DFT results

MoW2S3Se3 (#8), isolated sheet, thickness 1 layer; PET-OMat-S+D3(BJ) (machine-learned potential); cleavage energy Ecl: 0.53 J/m²
BiSbSTe2 (#160), isolated sheet, 3-layer stack; PBE+D3(BJ); cleavage energy Ecl: 0.44 J/m²
indium monoselenide (#160), isolated sheet, 3-layer stack; PBE+D3(BJ); cleavage energy Ecl: 0.31 J/m²
MoSSe (#8), isolated sheet, thickness 1 layer; PET-OMAD-S+D3(BJ) (machine-learned potential); cleavage energy Ecl: 0.86 J/m²
WPI (#186), isolated sheet, thickness 1 layer; PBE+D3(BJ); cleavage energy Ecl: 1.29 J/m²
hexagonal gallium telluride (#194), isolated sheet, 3-layer stack; PBE+D3(BJ); cleavage energy Ecl: 0.31 J/m²
lead bromide (#62), isolated sheet, 3-layer stack; LDA; cleavage energy Ecl: 0.12 J/m²
NbVAs2Br2 (#8), isolated sheet, 2-layer stack; PBE+D3(BJ); cleavage energy Ecl: 0.58 J/m²
MoSeTe (#186), isolated sheet, 3-layer stack; PBE+D3(BJ); cleavage energy Ecl: 0.68 J/m²
GaTlSeTe (#160), isolated sheet, 4-layer stack; PBE+D3(BJ); cleavage energy Ecl: 0.47 J/m²
ordered GaTe0.5Se0.5 (#160), isolated sheet, 3-layer stack; PET-MAD-S 1.6+D3(BJ) (machine-learned potential); cleavage energy Ecl: 0.29 J/m²
3R-molybdenum diselenide, isolated sheet, 4-layer stack; r²SCAN+rVV10; cleavage energy Ecl: 0.37 J/m²
AgBiPCl (R3m), sheet, 1 layer; rev-vdW-DF2; cleavage energy Ecl: 0.81 J/m²
δ-GaSe (P63mc), sheet, 4 layers; PET-OMat-S+D3(BJ) (machine-learned potential); cleavage energy Ecl: 0.31 J/m²
HfZrTiS6 (R3), sheet, 2 layers; PBE+D3(BJ); cleavage energy Ecl: 0.45 J/m²
manganese phosphorus triselenide (#148), isolated sheet, 2-layer stack; rev-vdW-DF2 (remark: not the ground state); cleavage energy Ecl: 0.31 J/m²